Ba$_2$ZrS$_4$ (space group Pnma) was studied in r2SCAN+rVV10, where its convex hull distance ΔE$_{hull}$ equals 103 meV atom⁻¹, its crystal binding energy relative to isolated atoms equals 5.39 eV/atom and its mass density equals 3.97 g/cm3. C$_2$H$_2$ClN$_3$ (space group Pca2$_1$) was studied in r2SCAN+rVV10, where its convex hull distance ΔE$_{hull}$ equals 265 meV atom⁻¹, its crystal binding energy relative to isolated atoms equals 4.51 eV/atom and its mass density equals 1.84 g/cm3. Within r2SCAN, BaU$_2$N$_4$ (space group Fd$\bar{3}$m) is found to have a convex hull distance ΔE$_{hull}$ of 0.0 meV atom⁻¹, a crystal binding energy relative to isolated atoms of 6.14 eV/atom, a mass density of 8.70 g/cm3 and a formation energy with SOC of -1.592 eV/atom. Within r2SCAN, BaLa$_4$Si$_3$O$_{13}$ (space group P6$_3$) is found to have a convex hull distance ΔE$_{hull}$ of 0.0 meV atom⁻¹, a crystal binding energy relative to isolated atoms of 6.81 eV/atom and a mass density of 5.38 g/cm3.